Calculations on a Ti₀.₆Y₀.₄O₁.₈/ML WS₂ gate stack with DFT (r2SCAN) (remark: a learned potential made the glass; this method failed its lab check) yield an insulator mass density ρ of 4.267 g/cm3 and an ε_inf (insulator) of 4.415.

With DFT (r2SCAN), we obtain for a Si₀.₁Hf₀.₉O₂/InAs gate stack (remark: a learned potential made the glass; this method failed its lab check) an insulator mass density ρ of 8.129 g/cm3 and an ε_inf (insulator) of 3.819.

Calculations on a Si₀.₉B₀.₁O₁.₁₉N₀.₅₁/4H-SiC gate stack with DFT (r2SCAN) (remark: a learned potential made the glass) yield an insulator mass density ρ of 2.355 g/cm3 and an ε_inf (insulator) of 2.542.

With DFT (r2SCAN), we obtain for amorphous Sr0.6Ti0.4O1.4 on 4H-SiC (remark: a learned potential made the glass) an insulator mass density ρ of 3.907 g/cm3 and an ε_inf (insulator) of 3.289.